Computed values

## HfTiCl2 (R3m)
r²SCAN results
net magnetic moment: 0.00 μB/formula unit

## LuNa₂RbF₆ (P4₂/n, tetragonal)
r²SCAN results
net magnetic moment: 0.00 μB/formula unit

## Cs2PtIn4 (I4/mmm)
r2SCAN+rVV10 results
net magnetic moment: 0.00 μB/formula unit

## Hf2Co7 (C2/m)
LDA results
remark: another spin order may be lower
net magnetic moment: 6.71 μB/formula unit

## Mo₂ZrO₆ (P2₁/c, monoclinic)
r2SCAN+rVV10 results
net magnetic moment: 0.00 μB/formula unit

## CrSi (Pm3̄m, cubic)
revTPSS results
remark: another spin order may be lower
net magnetic moment: 1.69 μB/formula unit

## IrLa₂O₆ (P4₂/mnm, tetragonal)
r²SCAN results
net magnetic moment: 0.00 μB/formula unit

## HCoOCl (P6₃mc, hexagonal)
HISS results
remark: other calculations of this phase find no net moment
net magnetic moment: 3.0 μB/formula unit

## GaCoLiH₅ (P4/nmm, tetragonal)
GGA-PBE results
net magnetic moment: 0.00 μB/formula unit

## Pu₂UK₂Se₆ (C2/m, monoclinic)
r2SCAN+rVV10 results
net magnetic moment: 12.00 μB/formula unit

## CrRhIr2 (Ama2)
r²SCAN results
net magnetic moment: 0.00 μB/formula unit

## Y2C electride (R-3m)
r²SCAN results
net magnetic moment: 0.31 μB/formula unit